Computed values

[r2SCAN, quasi-harmonic to first order, at constant pressure, with the electrons' part, if any] Hf2Rh5PtB in P4/mmm: constant-pressure heat capacity Cp at 300 K computed with the r2SCAN functional = 209.7 J/(mol K)
[r2SCAN, quasi-harmonic to first order, at constant pressure, with the electrons' part, if any] Ga2Ti2O7 in P-1: constant-pressure heat capacity Cp at 300 K computed with the r2SCAN functional = 205 J/(mol K)
[r2SCAN, quasi-harmonic to first order, at constant pressure, with the electrons' part, if any] Ni15PtGe4 in P4/mmm: constant-pressure heat capacity Cp at 300 K computed with the r2SCAN functional = 488 J/(mol K)
[r2SCAN, quasi-harmonic to first order, at constant pressure, with the electrons' part, if any] cubic BaOsO3: constant-pressure heat capacity Cp at 300 K computed with the r2SCAN functional = 108.0 J/(mol K)
[r2SCAN, quasi-harmonic to first order, at constant pressure, with the electrons' part, if any] 2H-AgCoO2 in P6_3/mmc: constant-pressure heat capacity Cp at 300 K computed with the r2SCAN functional = 74.4 J/(mol K)
[r2SCAN, quasi-harmonic to first order, at constant pressure, with the electrons' part, if any] Sr2InOsO6 in P2_1/c: constant-pressure heat capacity Cp at 300 K computed with the r2SCAN functional = 206 J/(mol K)
[r2SCAN, quasi-harmonic to first order, at constant pressure, with the electrons' part, if any] Sc5Ge3 in P6_3/mcm: constant-pressure heat capacity Cp at 300 K computed with the r2SCAN functional = 192.0 J/(mol K)
[r2SCAN, quasi-harmonic to first order, at constant pressure, with the electrons' part, if any] BaInO3 in Pm-3m: constant-pressure heat capacity Cp at 300 K computed with the r2SCAN functional = 116.0 J/(mol K)